According to DFT (r2SCAN), Na2Cd2F7 (space group Cmmm) has a net magnetization of 0.074 T and a spin polarization of the density of states at the Fermi level of -100 %.
According to DFT (r2SCAN), Y2Ni3AuGa4 (space group P-4m2) has a net magnetization of 0.036 T and a spin polarization of the density of states at the Fermi level of -2 %.
According to DFT (r2SCAN), RbSn(SO4)2 (space group P-3) has a net magnetization of 0.063 T.
According to r²SCAN+U+rVV10, Fr3FeCl5 (space group I4/mcm) has a net magnetization of 0.15 T.
At the r²SCAN+U level, Cs3NpO2Cl4 (space group C2/c) shows a net magnetization of 0.071 T.
According to r²SCAN+rVV10, (NH4)3KCu2Cl8·4H2O (space group P-4) has a net magnetization of 0.053 T.
At the DFT (r2SCAN) level, PbPuV2O8 (space group C2/m) shows a net magnetization of 0.24 T.
According to r²SCAN+rVV10, tantalum(IV) selenide (space group P-1) has a net magnetization of 0.011 T and a spin polarization of the density of states at the Fermi level of 29 %.
According to r²SCAN+rVV10, Cs4FeSe4 (space group P42/nmc) has a net magnetization of 0.13 T.
According to r²SCAN+U+rVV10, K3AgMn2Br9 (space group P-3m1) has a net magnetization of 0.24 T and a spin polarization of the density of states at the Fermi level of 100 %.
According to r²SCAN+U, KIn2PuCl6 (space group C2) has a net magnetization of 0.17 T.
According to r²SCAN+U, Cs2NpO2F4 (space group C2/m) has a net magnetization of 0.064 T.
At the r²SCAN+U+rVV10 level, VF4 (space group C2/c) shows a net magnetization of 0.19 T.
At the DFT (r2SCAN) level, FeNi4Pt7 (space group P-1) shows a net magnetization of 0.66 T and a spin polarization of the density of states at the Fermi level of -56 %.
At the r²SCAN+U level, RbLi6NpO6 (space group R-3m) shows a net magnetization of 0.15 T.
According to r²SCAN+U, CaU(PO4)2 (space group Pnma) has a net magnetization of 0.16 T.